Simulation summary

r2SCAN meta-GGA predicts that Ta$_2$VMoC$_4$ [P6$_3$/mmc] has a unit cell volume (Z = 2) of 166.7 Å³.

r2SCAN+rVV10 predicts that C24H16FeN10Se2 [P-1] has a unit cell volume of 567.1 Å³, a number of atoms in the cell of 53 and a volume per atom of 10.70 Å³.

PBE+U predicts that Eu2Ru3Ge2Si3 [Ibam] has a unit cell volume (Z = 4) of 713.6 Å³.

HSE06 hybrid DFT predicts that Mg2HgSTe2 [Imm2] has a unit cell volume of 365.6 Å³ and a number of atoms in the cell of 12.

PET-OMat-S (machine-learned potential) predicts that K$_2$PbSnBr$_6$ [P4/mmm] has a unit cell volume of 414.0 Å³ and a number of formula units Z of 1.

DFT-LDA gives SrPdO$_3$ [C2/m] a unit cell volume of 256.9 Å³ and a number of formula units Z of 4.

DFT-LDA gives fcc barium a unit cell volume (4 atoms) of 215.4 Å³ and a volume per atom of 53.84 Å³.

PET-OMAD-S (machine-learned potential) predicts that HfZrN [P2/m] has a unit cell volume (6 atoms) of 92.96 Å³.

r2SCAN+U predicts that Ca$_2$Mn$_5$O$_8$ [I4/mmm] has a unit cell volume of 364.2 Å³, a number of atoms in the cell of 30 and a volume per atom of 12.14 Å³.

HISS gives TiCu$_2$Zn [F$\bar{4}$3m] a unit cell volume of 211.7 Å³ and a number of formula units Z of 4.

r2SCAN meta-GGA gives Mg$_2$Cd$_2$Zn$_2$SeS$_5$ [P1] a unit cell volume (12 atoms) of 275.6 Å³.

MEAM (force field) gives 51R-silicon carbide a unit cell volume (hexagonal axes, Z = 51) of 1056 Å³.

r2SCAN meta-GGA predicts that Ti$_4$ZnBi$_2$ [I4/mcm] has a unit cell volume of 565.9 Å³ and a number of formula units Z of 4.

optB88-vdW predicts that WVS₄ [Pmmn] has a unit cell volume of 214.3 Å³ and a number of formula units Z of 2.

r2SCANh gives aluminum oxychloride [Pmmn] a unit cell volume of 91.80 Å³ and a number of formula units Z of 2.

DFT (PBEsol) gives InBSb2 [R3m] a unit cell volume (hexagonal axes, 24 atoms) of 573.3 Å³.